DFT results

Crystal & Space group & Functional & Reflection dip wavelength λ$_{dip}$ [nm] & Reflectance at the dip [%] \\
\hline
rhombohedral V$_2$CTe$_2$ & #166 & r2SCAN+rVV10 & 530 & 37 \\
DySnGe & Cmcm & r2SCAN & 460 & 47 \\
tetragonal HfTiCu$_2$Si$_4$ & #99 & r2SCAN & 500 & 48 \\
tetragonal Nb$_4$NiP & #124 & r2SCAN & 400 & 51 \\
hexagonal Zr$_5$Au$_3$B & #193 & r2SCAN & 410 & 41 \\